{"formula": "I-42d AgAlTe2(101) on F-43m CdTe(110)", "xc": "r²SCAN+rVV10 with HSE06 band edges", "valence band step from the substrate to the film [eV]": -0.03, "conduction band step from the substrate to the film [eV]": 0.64}
{"formula": "perovskite Mn₂CrSbO₆", "xc": "r²SCAN+U", "elastic shear modulus [GPa]": 94.0, "Young's modulus E [GPa]": 243, "Poisson's ratio (μ)": 0.29, "density [g/cm^3]": 5.92, "bulk modulus of elasticity [GPa]": 193, "universal anisotropy index A^U": 0.09}
{"formula": "RhPt6Cu5", "sg": "Immm", "xc": "DFT-r2SCAN", "perceptual lightness L*": 87, "a* value": 0.00, "b* value": 5, "chroma in the CIE L*a*b* colour space": 5}
{"formula": "rhombohedral CrHgO₂", "sg": "R3̄m, rhombohedral", "xc": "DFT-r2SCAN", "average volume per atom [Å³/atom]": 13.3}
{"formula": "C11H6ClMnO4S", "sg": "P-1", "xc": "DFT-HSE06", "computed electronic band gap [eV]": 3.74}
{"formula": "orthorhombic Rb₂AgVSe₄", "sg": "Fddd, orthorhombic", "xc": "r²SCAN+rVV10", "elastic stiffness constant C11 [GPa]": 58.1, "elastic stiffness constant C12 [GPa]": 15.5, "elastic stiffness constant C13 [GPa]": 9.4, "elastic stiffness constant C22 [GPa]": 27.2, "elastic stiffness constant C23 [GPa]": 11.3, "elastic stiffness constant C33 [GPa]": 30.5}
{"formula": "MgCdSe2", "sg": "P-4m2", "case": "Cd on Se's site, in the growth that favours it most", "xc": "r²SCAN+rVV10 with HSE06 band edges", "remark": "further charges may be stable", "defect formation energy of the +2 charge state for E_F at the valence band edge [eV]": -0.28, "defect formation energy of the +1 charge state for E_F at the valence band edge [eV]": 1.35, "defect formation energy of the 0 charge state for E_F at the valence band edge [eV]": 3.23, "defect formation energy of the -1 charge state for E_F at the valence band edge [eV]": 5.92, "defect formation energy of the -2 charge state for E_F at the valence band edge [eV]": 9.09}
{"formula": "trigonal CaZn₂Bi₂", "sg": "P3̄m1, trigonal", "case": "(101̄1)-oriented surface, 10.4 Å slab", "xc": "DFT-r2SCAN", "E_vac − E_VBM [eV]": 4.02}